Calculated properties

r2SCAN+U shifted to the HSE06 gap run on CrSn(PO4)2 in P21/m, #11 finished: calculated onset above band gap = 0.52 eV, onset of direct absorption at 10 per μm = 6.37 eV, direct absorption at 589 nm = 0.42 per μm, efficiency of an ideal solar cell 0.5 μm thick by direct absorption = 13.7 %